Simulation summary

We ran r2SCAN + spin-orbit coupling on electron transport in tetragonal ZnNi (remark: The undoped crystal's own electrons and holes change the coefficient by 10 μV/K or more up to 10²¹ per cm³ at 300 K, up to 10²¹ at 600 K and up to 10²¹ at 900 K, and the second set's often at heavier doping and lower temperature too. Those values hang on the overlap, and on giving electrons and holes the same relaxation time) and found that its thermopower at 900 K for a doping level of 1e+18 cm⁻³ is -10 uV/K, its thermopower at 900 K for a doping level of 1e+19 cm⁻³ is -10 uV/K, its thermopower at 900 K for a doping level of 1e+20 cm⁻³ is -10 uV/K and its thermopower at 900 K for a doping level of 1e+21 cm⁻³ is -11 uV/K.

When Y4Ru2In5 (P2/m) is calculated with DFT (r2SCAN), the reflectivity at 450 nm is 46 %, the reflectivity at 550 nm is 55 %, the reflectivity at 633 nm is 61 % and the reflectivity at 650 nm is 62 %.

We ran DFT (r2SCAN) on orthorhombic Pd2CaBa (Amm2, no. 38) and found that its PDOS(EF) of barium 5d orbitals per eV per atom of Ba is 0.21, its PDOS(EF) of calcium 3d orbitals per eV per atom of Ca is 0.10 and its PDOS(EF) of palladium 4d orbitals per eV per atom of Pd is 0.065.

We ran DFT (r2SCAN) on monoclinic SnCrNaS4 (Pm, no. 6) and found that its mean atoms-in-molecules (AIM) basin volume for Na is 10.2 Å³, its mean atoms-in-molecules (AIM) basin volume for Cr is 9.8 Å³, its mean atoms-in-molecules (AIM) basin volume for Sn is 14.2 Å³ and its mean atoms-in-molecules (AIM) basin volume for S is 29.1 Å³.

When hexagonal InNi3(0001) surface (P63/mmc, no. 194) (6.2 Å film) is calculated with PBEsol+DMFT, the maximum PM-phase persistent d-shell moment is 0.307 μB, the maximum instantaneous local moment of a d shell is 1.009 μB and the effective mass enhancement is 2.228.

When CaCu2S2 (P-3m1) is calculated with DFT (r2SCAN), the lowest zone-center optical phonon frequency (negative if imaginary) is 73.85 cm^-1, the κl,avg (300 K) is 1.728 W/mK, the phonon thermal conductivity κph in the plane normal to c at 300 K is 1.764 W/mK, the phonon thermal conductivity along the c-axis at 300 K is 1.655 W/mK and the orientation-averaged phonon thermal conductivity at 300 K for isotopically pure material is 1.732 W/mK.

When trigonal hafnium diselenide (P-3m1, no. 164) is calculated with strained cells' levels (r2SCAN, without spin-orbit coupling), the CBM deformation potential E_def is 3.1 eV.

When a H interstitial defect in rhombohedral dysprosium oxyfluoride (in the growth that favours it most) is calculated with r2SCAN with HSE06 band edges, the formation energy with the Fermi level at midgap is 1.59 eV.

We ran DD-RSH-CAM on a La-on-Ba antisite defect in tetragonal ZnLa2BaS5 (I4/mcm, no. 140) and found that its trap level Et − Ev (+1/0) is 2.61 eV and its trap depth Ec − Et (+1/0) is 0.02 eV.

We ran DFT (r2SCAN) on Y4AuGe8 (Pmm2) and found that its occupation n_4p per Ge atom is 2.8 and its DOS-weighted average of E − EF over occupied Ge 4p states is -2.97 eV.

When monoclinic iodine (P2/c, no. 13) (+1% biaxial strain in the (001) plane) is calculated with rVV10, the strain energy Es is 0.277 meV per atom and the mean in-plane stress (negative in compression) is 0.104 GPa.

We ran hybrid DFT (HSE06) on rhombohedral CuSbI (R-3m, no. 166) and found that its theoretical Eg is 1.55 eV.

We ran DFT (r2SCAN) on Heusler GaFeNi2 and found that its saturation magnetisation μ_0M_s is 0.94 T and its degree of spin polarisation at the Fermi energy is -61 %. Experiment gives GaFeNi2 (orthorhombic martensite) a saturation moment per atom of 0.792 μB (5 K).

When rhombohedral Zn2Au8Sb (R-3c, no. 167) is calculated with DFT (r2SCAN), the density is 15.49 g/cc, the formation energy ΔEcp relative to the most competing phases is 65 meV per atom, the crystal binding energy relative to isolated atoms is 3.01 eV/atom and the Fermi-level density of states is 0.24 per eV per atom.

When a WSi2(101) (I4/mmm)/ZnGeN2(100) (Pna21) stack is calculated with r2SCAN+rVV10 with HSE06 band edges (remark: this method failed a lab check: a barrier's change between two metals on one substrate), the electron Schottky barrier is 1.23 eV and the hole Schottky barrier is 2.04 eV.

When trigonal Cd3Se2Te (P3m1, no. 156) (+3% biaxial strain in the (0001) plane) is calculated with rSCAN, the volume per atom is 32.0 Å3/atom.

When rhombohedral SnMn2MgO6 (R3, no. 146) is calculated with r2SCAN+U, the bulk-to-shear modulus ratio is 2.19, the longitudinal acoustic velocity is 7.16 km/s, the shear sound velocity is 3.81 km/s, the Debye-averaged speed of sound is 4.26 km/s, the T_Debye is 573 K and the κ_min is 1.7 W/mK.

When hexagonal CuNiNb (P-6m2, no. 187) is calculated with DFT (r2SCAN), the ρλ along the worst axis is 7.95 ×10⁻¹⁶ Ω m².

We ran r2SCAN + spin-orbit coupling on orthorhombic AuAg2PS4 (Fmm2, no. 42) and found that its undoped Seebeck coefficient at 900 K is -569 uV/K.

When monoclinic HfZn2O4 (C2/m, no. 12) is calculated with GW (G0W0 from r2SCAN), the theoretical Eg is 5.12 eV.

When the (110) surface of LaMoO4 (C2/c) (ending in La over O, from the bulk band edges) is calculated with r2SCAN+U, the surface EA is 1.97 eV.

We ran DFT (r2SCAN) on tetragonal BiZnPt6 (P4/mmm, no. 123) and found that its Im ε_inter at ħω = 0.5 eV is 24, its Im ε_inter at ħω = 0.75 eV is 27, its Im ε_inter at ħω = 1 eV is 34, its Im ε_inter at ħω = 1.25 eV is 45, its Im ε_inter at ħω = 1.5 eV is 40 and its Im ε_inter at ħω = 2 eV is 40.

We ran hybrid DFT (HSE06) on rhombohedral ZrZnLa2O6 (R-3, no. 148) and found that its theoretical min. direct gap is 5.71 eV and its theoretical electronic band gap Eg with SOC included is 5.71 eV.

We ran DFT (r2SCAN) on triclinic hilgardite (Ca2B5O9Cl·H2O) (P1, no. 1) and found that its largest component of the Pockels tensor is 3.58 pm/V, its max. electro-optic FOM (n³r) is 16.4 pm/V and its max. EO figure of merit n³r/εr (εr parallel to the field) is 1.97 pm/V.